Crystal	Space group	Theory	Result
K3RhF6	C2/m	r2SCAN meta-GGA	electron effective mass m$_{n}$* (density of states) 12 m0; conduction band effective density of states N$_{c}$ at 300 K 1.1e+21 cm^-3; energy distance from the lowest conduction band to the next 0.01 eV; m$_{h}$* 45 m0; hole density-of-states effective mass 43 m0; effective density of states in the valence band at 300 K 7e+21 cm^-3
Cu$_{4}$Nd$_{3}$Ge$_{4}$	Immm	r2SCAN meta-GGA	bulk modulus B$_{0}$ 98 GPa
TaY$_{2}$LaO$_{7}$	Cmcm	r2SCAN meta-GGA	E$_{f}$ -3.72 eV/atom
NiPbNa$_{2}$F$_{6}$	C2/m	r²SCAN+U	electron effective mass m$_{n}$* (density of states) 3.3 m0; conduction band effective density of states N$_{c}$ at 300 K 1.5e+20 cm^-3; ΔE to next CB (same spin) 0.19 eV; m$_{h}$* 3.3 m0; hole density-of-states effective mass 5.3 m0; effective density of states in the valence band at 300 K 3.1e+20 cm^-3
NaAlH3BP2O10	C2/c	r2SCAN meta-GGA	elastic stiffness C11 133 GPa; elastic stiffness C12 25.7 GPa; elastic stiffness C13 25.5 GPa; elastic stiffness C22 136 GPa; elastic stiffness C23 73.7 GPa; elastic stiffness C33 173 GPa
Cd$_{7}$TcAs$_{16}$	I222	r²SCAN+rVV10	density ρ 5.90 g/cm³; formation energy with respect to competing phases 125 meV per atom; E$_{coh}$ per atom 2.73 eV/atom
Hg4Cd3Se2Te5	R3m	BEEF-vdW	lowest zone-center optical phonon frequency (negative if imaginary) 13.14 cm⁻¹
CaYbAg2Bi2	P3m1	HSE06 hybrid DFT	theoretical E$_{g}$ 0.08 eV